Crystal, Symmetry, System, Method, ΔE_sub [eV]
MgZn6S7, R3m, "N substituting for S (site 7 of 7), 1 in 21", r2SCAN, 3.30
As2SeSiY4, I-4m2, "S replacing As (S_As) (site 2 of 2), on 1 of 8 sublattice sites", r2SCAN, -1.28